Computed values

* Mn4Fe3CoAl4 [I4mm]: N12 (remark: another spin order may be lower) total spin moment 7.02 μB/formula unit
* Ga2IrO6 [C2]: r²SCAN total spin moment 0.00 μB/formula unit
* AgMg2GaS4 [Pmn21]: r²SCAN total spin moment 0.00 μB/formula unit
* KBaCePaO6 [F-43m]: r²SCAN+rVV10 total spin moment 0.00 μB/formula unit
* AgZn7 [Fm-3m]: r²SCAN total spin moment 0.00 μB/formula unit
* Sc2ReOs3 [P6_3/mmc]: PBEsol total spin moment 0.00 μB/formula unit
* IrPdCu6 [Fm-3m]: r²SCAN total spin moment 0.00 μB/formula unit
* LaAl3O6 [C2/c]: r²SCAN total spin moment 0.00 μB/formula unit
* PbCu3O4 [Pc]: optPBE-vdW (remark: another spin order may be lower) total spin moment 1.10 μB/formula unit
* CsSbH2 [Amm2]: r²SCAN+rVV10 total spin moment 0.00 μB/formula unit
* CH4O2Se [P-1]: r²SCAN+rVV10 total spin moment 0.00 μB/formula unit
* La2NiPtO6 [C2/m]: r²SCAN+U total spin moment 0.00 μB/formula unit
* Ru2Co5 [R-3m]: PBEsol (remark: another spin order may be lower) total spin moment 7.47 μB/formula unit
* Cu2MgRe2Cl12 [P2]: r²SCAN+rVV10 total spin moment 0.00 μB/formula unit
* MgVO2 [Fd-3m]: r²SCAN+U total spin moment 0.00 μB/formula unit
* AlB2-type CrB2 [P6/mmm]: PBE total spin moment 0.00 μB/formula unit
* Co2Ag3Ru3 [Amm2]: r²SCAN (remark: another spin order may be lower) total spin moment 5.95 μB/formula unit
* Cs3Pu2Cl8 [P-1]: r²SCAN+rVV10 total spin moment 11.00 μB/formula unit
* Gd2LaAu4Al4 [Immm]: PBE+U (remark: another spin order may be lower) total spin moment 14.87 μB/formula unit
* Zr5Al2C3 [R-3m]: r²SCAN total spin moment 0.00 μB/formula unit
* BaSrHgGe [Imma]: r²SCAN total spin moment 0.00 μB/formula unit
* BaMoF6 [R-3m]: TASK (remark: another spin order may be lower) total spin moment 2.0 μB/formula unit
* NaCaSb3O9 [P-1]: r²SCAN total spin moment 0.00 μB/formula unit
* Y2CoIn [P4/mmm]: r²SCAN total spin moment 1.01 μB/formula unit